{"formula": "AlCuAg2Te4", "sg": "C2", "xc": "PBEsol", "cell volume [Å³]": 453.8, "number of formula units Z": 2}
{"formula": "VRu4HfN6", "sg": "P3m1", "xc": "r2SCAN", "cell volume [Å³]": 121.3, "number of atoms in the cell": 12}